Simulation summary

[LDA] MgCdZn3SSe4 (Cm): conventional cell volume = 460.4 Å³, number of atoms in the cell = 20, volume per atom = 23.02 Å³
[PBE+D3(BJ)] Bi3Ag2 (P-3m1): volume of the unit cell = 135.6 Å³, number of formula units Z = 1
[SevenNet-0 (machine-learned potential)] Ti5As3 (P6_3/mcm): unit cell volume (Z = 2) = 256.3 Å³, volume per atom = 16.02 Å³
[r²SCAN+rVV10] ArCr2CCl2 (P-3m1): volume of the conventional unit cell = 102.1 Å³, number of atoms in the cell = 6
[r2SCAN] PtLuSi (Pnma): unit cell volume = 212.5 Å³, number of atoms in the cell = 12
[r2SCAN] CdHgMg (Amm2): unit cell volume = 505.9 Å³, number of atoms in the cell = 24
[MACE-MPA-0 (machine-learned potential)] InLuO3 (C2/m): unit cell volume (20 atoms) = 277.9 Å³
[PBEsol] ZnHg5S2Te4 (Cm): volume of the conventional unit cell = 723.6 Å³, number of formula units Z = 2
[PBE+D3] inverse spinel copper ferrite (Imma) (remark: D3 may have made this false): cell volume V = 292.0 Å³, number of formula units Z = 4
[LDA] dititanium carbide (P-3m1): conventional cell volume = 37.74 Å³, number of atoms in the cell = 3
[PBEsol] In2Tl2SbTe3 (Imm2): unit-cell volume = 474.9 Å³, number of atoms in the cell = 16
[r²SCANh] Ag15BiAl8B8Se32 (P-4): cell volume (64 atoms) = 1406 Å³, volume per atom = 21.97 Å³